Computed values

DFT (r2SCAN) gives Na$_{2}$LiInBr$_{4}$ [No. 63] a r²SCAN energy gap without spin-orbit interaction of 3.80 eV.